{"formula": "Ru2CuO6", "sg": "P42/mnm, No. 136", "xc": "r²SCAN+U", "unit cell volume [Å³]": 185.9, "number of atoms in the cell": 18}
{"formula": "SnSc3N", "sg": "Pm-3m, No. 221", "xc": "r²SCAN", "unit cell volume (5 atoms) [Å³]": 87.85}
{"formula": "InC", "sg": "P63mc, No. 186", "xc": "LAK", "unit-cell volume [Å³]": 70.79, "number of formula units Z": 2}
{"formula": "IrGe13Si17P", "sg": "Pm, No. 6", "xc": "r²SCAN", "unit-cell volume [Å³]": 669.1, "number of atoms in the cell": 32}
{"formula": "Y6Lu2O", "sg": "Fm-3m", "xc": "GGA-PBEsol", "unit-cell volume [Å³]": 954.4, "number of formula units Z": 4}
{"formula": "Si2GeSn", "sg": "P2/m, No. 10", "xc": "PET-OMat-S (machine-learned potential)", "conventional cell volume (8 atoms) [Å³]": 198.0, "volume per atom [Å³]": 24.75}
{"formula": "zinc-blende AlP", "sg": "F-43m, No. 216", "xc": "r²SCAN", "conventional cell volume (8 atoms) [Å³]": 164.5, "volume per atom [Å³]": 20.56}
{"formula": "CoNi3Al4", "sg": "Im-3m", "xc": "GGA-PBEsol", "unit cell volume [Å³]": 186.1, "number of formula units Z": 2, "volume per atom [Å³]": 11.63}
{"formula": "NiCoBa2Sb2", "sg": "P-6m2, No. 187", "xc": "GAM", "remark": "doubtful", "conventional cell volume [Å³]": 180.5, "number of formula units Z": 1, "volume per atom [Å³]": 30.08}
{"formula": "ZnSi", "sg": "P21/m, No. 11", "xc": "r²SCAN", "volume of the unit cell (4 atoms) [Å³]": 71.80}
{"formula": "Bi2SO6", "sg": "Ccce, No. 68", "xc": "GGA-PBEsol", "unit-cell volume [Å³]": 475.4, "number of atoms in the cell": 36}
{"formula": "MnZrO3", "sg": "R3c", "xc": "GGA-PBEsol", "remark": "not the ground state", "volume of the conventional unit cell (hexagonal axes) [Å³]": 360.1, "number of formula units Z": 6, "volume per atom [Å³]": 12.00}
{"formula": "CdKCsCl4", "sg": "P21/m, No. 11", "xc": "r²SCAN+rVV10", "volume of the unit cell (14 atoms) [Å³]": 459.1}
{"formula": "Sm3Ga", "sg": "Pm-3m", "xc": "r²SCAN", "conventional cell volume [Å³]": 109.2, "number of atoms in the cell": 4}
{"formula": "Ta2V3W", "sg": "R-3m", "xc": "r²SCAN", "cell volume (hexagonal axes, Z = 3) [Å³]": 278.8}
{"formula": "L10 AlTi", "xc": "HSE", "unit cell volume [Å³]": 32.04, "number of formula units Z": 1}
{"formula": "AlB4N3As2", "sg": "Cm, No. 8", "xc": "GGA-PBEsol", "cell volume V (Z = 2) [Å³]": 202.4, "volume per atom [Å³]": 10.12}
{"formula": "Sc4Y2O9", "sg": "P-3c1, No. 165", "xc": "r²SCAN", "unit cell volume [Å³]": 377.4, "number of atoms in the cell": 30}
{"formula": "TiHfPtSe6", "sg": "P312", "xc": "rVV10", "volume of the unit cell [Å³]": 216.2, "number of formula units Z": 1, "volume per atom [Å³]": 24.03}
{"formula": "Cs5AgO2Te", "sg": "P4/mmm", "xc": "r²SCAN", "unit cell volume (Z = 1) [Å³]": 353.1, "volume per atom [Å³]": 39.23}
{"formula": "Zn3Cd2S3Se2", "sg": "Cm", "xc": "GGA-PBE", "unit cell volume [Å³]": 474.1, "number of formula units Z": 2, "volume per atom [Å³]": 23.71}
{"formula": "Sn3Ge2Si", "sg": "Cm", "xc": "LAK", "cell volume [Å³]": 357.9, "number of atoms in the cell": 12}
{"formula": "BiFePb2O6", "sg": "P4/mmm, No. 123", "xc": "PET-OMat-S (machine-learned potential)", "conventional cell volume (10 atoms) [Å³]": 142.8}
{"formula": "GaIrNbLi", "sg": "F-43m, No. 216", "xc": "PET-OMAD-S (machine-learned potential)", "volume of the conventional unit cell (16 atoms) [Å³]": 227.6}
{"formula": "SnInAuPt3", "sg": "P3m1, No. 156", "xc": "N12", "volume of the unit cell [Å³]": 103.2, "number of atoms in the cell": 6}
{"formula": "HfRhAg2O5", "sg": "P1, No. 1", "xc": "r²SCAN", "volume of the unit cell [Å³]": 920.9, "number of formula units Z": 8}
{"formula": "Ta2Ni", "sg": "Fm-3m, No. 225", "xc": "PET-OMAD-S (machine-learned potential)", "unit-cell volume (Z = 4) [Å³]": 204.4}
{"formula": "Co2NiMn", "sg": "P4mm, No. 99", "xc": "MEAM (force field)", "unit cell volume (Z = 2) [Å³]": 90.02}
{"formula": "Ba4I3ClF4", "sg": "P4mm, No. 99", "xc": "r²SCAN", "unit cell volume [Å³]": 340.3, "number of atoms in the cell": 12}
{"formula": "NiAs-type BiPt", "xc": "r²SCAN", "conventional cell volume [Å³]": 92.20, "number of atoms in the cell": 4}
{"formula": "clinopyroxene FeCaSi2O6", "xc": "r²SCAN+rVV10", "cell volume V [Å³]": 444.0, "number of formula units Z": 4, "volume per atom [Å³]": 11.10}
{"formula": "InNaGeSe4", "sg": "P21/c, No. 14", "xc": "r²SCAN+rVV10", "volume of the unit cell (Z = 4) [Å³]": 821.8}